Calculated properties

1. intermetallic Co6Al19 (C2/m, no. 12): PBEsol+DMFT at 600 K with a fixed double counting magnetic ions' share of the states at the poorer edge of the gap by DMFT, taken as 0 if there is no gap or a wide band sets it 0.00 %
2. AgZnGaS3 (Cm), (010) surface, ending in AgZnGaS3 over AgZnGaS3: r2SCAN meta-GGA tensile surface stress averaged over directions 0.6 N/m
3. CoO(SO4) (C2/c): r²SCAN+U quadrupole coupling size (S) 4.11 MHz, highest NQR line (S) 2.21 MHz
4. copper chromium sulfide Cu2CrS4 (P-42m, no. 111), ultrathin sheet, 2L: HISS surface ionization energy 6.26 eV
5. yttrium titanium aluminum nitride Y2Ti4Al3N3 (C2/c, no. 15): r2SCAN meta-GGA field gradient Vzz (Y) 3.50 ×10²¹ V/m², field gradient's asymmetry (Y) 0.51
6. β-TiBr3, 600 K: r²SCAN+U+rVV10 median free path (heat carriers) 7.8 nm, median speed (heat carriers) 2.4 km/s, median lifetime (heat carriers) 3.3 ps
7. Al4SiO8 (C2/m), P on Si's site: r²SCAN with HSE06 band edges zero phonon line (hole capture at charge 0) 4.87 eV, relaxation energy (hole capture at charge 0) 2.36 eV, mean phonon energy (hole capture at charge 0) 69 meV, lower bound on the Huang Rhys factor (hole capture at charge 0) 34.3, classical barrier to nonradiative capture (hole capture at charge 0) 0.66 eV, emission peak if radiative (hole capture at charge 0) 2.50 eV
8. C6H6N2O2S (P21/c, no. 14): r²SCAN+rVV10 energy above hull 224 meV/atom, cohesive energy 4.88 eV/atom, density 1.66 g/cm³
9. strontium nickel copper silicide SrNiCuSi (R3m, no. 160): r2SCAN meta-GGA formation energy -0.41 eV per atom
10. CsTlCeBr6 (P-31c): r²SCAN+rVV10 shifted to the HSE06 gap calculated onset above band gap 0.12 eV, onset of direct absorption at 10 per μm 2.39 eV, direct absorption at 589 nm 0.00 per μm, efficiency of an ideal solar cell 0.5 μm thick by direct absorption 14.6 %
11. Ca2VO4 (P21/c): r²SCAN+U elastic constant (C11) 138 GPa, elastic constant (C12) 45.5 GPa, elastic constant (C13) 75.9 GPa, elastic constant (C22) 209 GPa, elastic constant (C23) 74.3 GPa, elastic constant (C33) 170 GPa
12. cubic InAs(100) on a tetragonal BaTiO3(100) substrate: r²SCAN+rVV10 with HSE06 band edges valence offset (film less substrate) 2.97 eV, conduction offset (film less substrate) -0.02 eV
13. Ba4HfS6 (R-3c): r²SCAN+rVV10 energy above hull 0.0 meV/atom, cohesive energy 5.45 eV/atom, density 4.92 g/cm³, formation energy with spin-orbit coupling -2.349 eV/atom
14. RuTlCs2OF5 (I4mm, no. 107): HSE06 hybrid DFT calculated least direct gap 3.32 eV
15. Bi2Si2O7 (Fd-3m): MACE-MPA-0 (machine-learned potential) shear modulus (Hill average) 86.30 GPa, Young's modulus (Hill average) 228.6 GPa, elastic constant C11 340.0 GPa, elastic constant C12 155.8 GPa, elastic constant C44 82.64 GPa, Poisson's ratio (Hill average) 0.325
16. platinum indium bismuth telluride Pt4InBi2Te (P-6m2, no. 187): r2SCAN meta-GGA formation energy -0.35 eV per atom
17. ordered W0.5Mo0.5S1.75Se0.25 (P3m1, no. 156), (0001) in-plane biaxial strain of -0.75%: GFN1-xTB (tight binding) (remark: doubtful: it relaxed to a cell whose proportions differ from the given one's by over 8%) calculated band gap 0.75 eV
18. yttrium bismuth oxide YBiO4 (P2/c, no. 13), Y-site Mg: DD-RSH-CAM (remark: further charges may be stable) transition level above valence band (+3/+2) 1.74 eV, transition level below conduction band (+3/+2) 1.30 eV, transition level above valence band (+2/-1) 1.75 eV, transition level below conduction band (+2/-1) 1.29 eV
19. InSc4SbN2 (P-6m2, no. 187): r2SCAN meta-GGA reflectance (450 nm) 41 %, reflectance (550 nm) 55 %, reflectance (633 nm) 63 %, reflectance (650 nm) 63 %
20. Tl3PaPu3S8 (R-3m): r²SCAN+rVV10 shifted to the HSE06 gap refractive index at long wavelengths 2.56, electronic permittivity 6.54, refractive index at 589 nm 2.56, birefringence at long wavelengths 0.310, birefringence at 589 nm 0.295, onset of direct absorption at 1 per μm 1.83 eV
21. chalcopyrite AlAgSe2 (I-42d, no. 122): DFT-LDA formation energy -0.57 eV per atom
22. Mo2SiO7 (P-1, no. 2): r²SCAN+rVV10 formation energy -2.29 eV per atom
23. In3AsP2 (Cc, no. 9), 600 K: r²SCAN+rVV10 frequency below which heat is carried (50%) 36 cm-1, frequency below which heat is carried (90%) 82 cm-1
24. BaAs2Se4 (Cc, no. 9): HSE06 hybrid DFT calculated band gap 1.89 eV